DFT results

compound; space group; system; theory; remark; result; observed
Mg6SSe5; #12; -; r2SCAN meta-GGA; -; "ε_∞ (isotropic average) 5.614; zero-frequency electronic refractive index (directional average) 2.369"; -
Sb3Sr; #12; -; N12; -; volume per atom 32.3 Å3/atom; -
La3Y12Sc; P4/mmm; -; r2SCAN meta-GGA; -; "relative change in magnetic moment per unit volumetric strain, (dM/M)/(dV/V) 0.68; K 37.0 GPa"; -
Ba2O6ScTe; #225; -; r2SCAN meta-GGA; -; "interband imaginary permittivity ε″ at 3 eV 0.24; interband imaginary permittivity ε″ at 5 eV 0.95"; -
Hf5Te8; #12; -; r²SCAN+rVV10; -; "occupation n_5d per Hf atom 3.0; occupation n_5s per Te atom 1.7; occupied Te 5s band center relative to the Fermi level -12.08 eV; occupation n_5p per Te atom 4.4; occupied Te 5p band center relative to the Fermi level -3.72 eV"; -
amorphous La18.18O63.64Si18.18; -; B_Si, averaged over sites, E_F = E_VBM, μ_B from α-rhombohedral B and μ_Si from elemental Si; r2SCAN meta-GGA; "the same calculation in HSE06 failed its lab check; a learned potential made the glass"; "defect formation energy (q = 0) 3.34 eV; defect formation energy (q = -1) 3.84 eV"; -
RhS3TlU; #63; -; r2SCAN meta-GGA; -; "shortest Rh–S distance 2.33 Å; shortest U–S distance 2.67 Å; shortest Tl–S distance 3.34 Å"; -
Cr2K2O8Sr; #166; hole carriers; r²SCAN + spin-orbit coupling; -; "absolute Seebeck coefficient S(T = 600 K) at doping level N = 1e+18 cm⁻³ 765 uV/K; absolute Seebeck coefficient S(T = 600 K) at doping level N = 1e+19 cm⁻³ 567 uV/K; absolute Seebeck coefficient S(T = 600 K) at doping level N = 1e+20 cm⁻³ 370 uV/K; absolute Seebeck coefficient S(T = 600 K) at doping level N = 1e+21 cm⁻³ 184 uV/K"; -
Cs3O3SV; #11; -; r²SCAN+rVV10; -; "electron density-of-states effective mass 6.6 m_0; 300 K effective density of conduction-band states N_C 4.3e+20 cm^-3; E_CB2 − E_CB1 0.00 eV; m_h 9.9 m_0; hole density-of-states effective mass 7.4 m_0; effective density of states for holes at room temperature 5.1e+20 cm^-3"; -
α-boron suboxide; -; -; revPBE+D3; -; "aggregate shear modulus 212 GPa; polycrystalline Young's modulus E 488 GPa; effective isotropic Poisson ratio 0.151; elastic stiffness c11 596 GPa; elastic stiffness c12 129 GPa; elastic stiffness c13 49.9 GPa"; shear modulus 204 GPa, Young's modulus 459 GPa (ceramic, 298 K, with <1% B2O3, extrapolated to zero porosity)
AsCa4ClTe2; #139; -; PET-OMAD-S (machine-learned potential); without LO-TO splitting; highest-frequency Γ mode without LO–TO splitting 214 cm-1; -
barium zirconate (BaZrO3); #140; Zr_i; HSE06 hybrid DFT; further charges may be stable; "(0/-) thermodynamic transition level above the valence band edge 4.35 eV; (0/-) thermodynamic transition level below the conduction band edge 0.34 eV; (-/2-) thermodynamic transition level above the valence band edge 4.60 eV; (-/2-) thermodynamic transition level below the conduction band edge 0.10 eV"; -
FeGaLa2O6; #14; -; r2SCAN meta-GGA; -; "maximum local magnetic moment 3.89 Bohr magnetons; magnetization 0.00 T; energy of the lowest non-ferromagnetic order relative to the ferromagnetic state -30 meV per magnetic atom"; -
ordered Cs0.5Li0.5CuI2; #23; -; r²SCAN+rVV10; -; "energy above the convex hull 73 meV atom⁻¹; cohesive energy of the solid 2.88 eV atom⁻¹; D_calc 4.30 g/cm3; DFT+SOC formation energy -0.804 eV atom⁻¹"; -
sapphire (alumina); -; (Ti_Al + H_i) complex; HSE06 hybrid DFT; -; "(-/2-) thermodynamic transition level above the valence band edge 7.15 eV; (-/2-) thermodynamic transition level below the conduction band edge 0.95 eV"; -
LaPtSb; #186; -; r²SCAN+rVV10; -; "interband imaginary permittivity ε″ at 0.5 eV 13; interband imaginary permittivity ε″ at 0.75 eV 6.0; interband imaginary permittivity ε″ at 1 eV 4.8; interband imaginary permittivity ε″ at 1.25 eV 36; interband imaginary permittivity ε″ at 1.5 eV 30; interband imaginary permittivity ε″ at 2 eV 17"; -